AgCuSb [F$\bar{4}$3m, cubic]; optB88-vdW; unit-cell volume (12 atoms): 260.0 Å³; volume per atom: 21.66 Å³
ordered PbZr$_{0.5}$Ti$_{0.5}$O$_{3}$ [P4mm, tetragonal]; PBE; cell volume V (10 atoms): 142.7 Å³; volume per atom: 14.27 Å³
BaHoCuS3 [Cmcm]; HSE06; cell volume V (Z = 4): 551.8 Å³
Ni2MnIn [Fm-3m]; PBE; cell volume: 222.6 Å³; number of formula units Z: 4